Rb2TeBr4I2 (C2/m, no. 12); MACE-MPA-0 (machine-learned potential); cell volume (18 atoms) 752.5 Å³
rutile TiO2; GFN1-xTB (tight binding); cell volume 55.58 Å³; number of formula units Z 2